First-principles data

* Pd2VZn in Fmmm: DFT-r2SCAN volume of the unit cell (16 atoms) 229.5 Å³
* YMg2Ag3 in P4/mmm: DFT-r2SCAN volume of the unit cell 120.0 Å³, number of atoms in the cell 6
* Fe4MoPt6W in I4/mmm: DFT-r2SCAN volume of the unit cell 344.9 Å³, number of formula units Z 2
* TeTi in P-6m2: MACE-MPA-0 (machine-learned potential) volume of the unit cell 42.10 Å³, number of atoms in the cell 2
* Cu2Se2SiTe2Zn in Fmm2: DFT (LDA) volume of the unit cell 734.6 Å³, number of atoms in the cell 32
* Br2O2SrZr in P4mm: PBE+rVV10L volume of the unit cell 125.3 Å³, number of formula units Z 1
* B-O5Ta2: DFT-r2SCAN volume of the unit cell (28 atoms) 335.4 Å³
* CuO4Pr2 in I4/mmm: DFT-r2SCAN (remark: doubtful) volume of the unit cell 195.8 Å³, number of atoms in the cell 14
* BePb3STe3 in R3m: DFT (LDA) volume of the unit cell (hexagonal axes) 772.1 Å³, number of formula units Z 3
* AuGaPo2 in I-42d: r²SCAN+rVV10 volume of the unit cell (Z = 4) 525.8 Å³
* BiSbTe3 in R3m: PBE+D3(BJ) volume of the unit cell (hexagonal axes) 488.3 Å³, number of formula units Z 3
* S7Sn2U2 in Imm2: DFT-r2SCAN volume of the unit cell (Z = 2) 484.7 Å³